1. monoclinic Rb₃TlU₂Te₆ [No. 12]: HSE06 calculated least direct gap 1.20 eV
2. triclinic HgH₂F₅ [No. 1]: HSE06 calculated least direct gap 2.33 eV, calculated band gap with spin-orbit coupling 2.20 eV